DFT results

## titanium tantalum nitride (Ti4TaN4) in #87
r2SCAN results
F_vib(50 K): 70 meV atom⁻¹
F_vib(100 K): 69 meV atom⁻¹
F_vib(200 K): 63 meV atom⁻¹
F_vib(298 K): 49 meV atom⁻¹
F_vib(600 K): -29 meV atom⁻¹
F_vib(1000 K): -187 meV atom⁻¹

## ordered CsLiPS3 in #12
r²SCAN+rVV10 results
electron effective mass along the b axis: 0.40 m_0
electron m* (∥ c): 0.82 m_0
electron effective mass perpendicular to the bc plane: 3.9 m_0

## Zr-Cu-Al compound Zr6Cu5Al in #71
r2SCAN results
Fermi-level DOS projected onto Zr 4d orbitals (per eV per Zr atom): 0.96
Fermi-level DOS projected onto Cu 3d orbitals (per eV per Cu atom): 0.16
Fermi-level DOS projected onto Al 3p orbitals (per eV per Al atom): 0.54

## La-Pd-Ag compound La3Pd8Ag in #160
r2SCAN results
plasma frequency ω_p: 2.06 eV
root-mean-square Fermi velocity: 2.93 ×10⁵ m/s
product of resistivity and mean free path: 37.8 ×10⁻¹⁶ Ω m²
lowest plasma frequency ω_p: 1.78 eV
highest plasma frequency ω_p in any direction: 2.18 eV
ρλ along the most favorable axis: 33.8 ×10⁻¹⁶ Ω m²

## (100)-oriented cobalt tetraborate surface in #63, outermost layer O, subsurface B, from the bulk band edges
r²SCAN+U results
surface electron affinity χ: 5.69 eV

## Ni2RhP in Cmcm
r2SCAN results
mean Bader basin volume V_Bader of Ni: 10.0 Å3
mean Bader basin volume V_Bader of Rh: 14.7 Å3
mean Bader basin volume V_Bader of P: 11.4 Å3

## scandium osmium chloride (Sc4OsCl4) in #15
r2SCAN results
ΔE(VB1–VB2): 0.02 eV

## cesium dysprosium yttrium sulfide (Cs3Dy2YS6) in #12
r²SCAN+rVV10 results
average electron effective mass: 0.48 m_0